Calculated properties

FrLuSe2 (space group R-3m) by r2SCAN meta-GGA => formation energy -1.91 eV/atom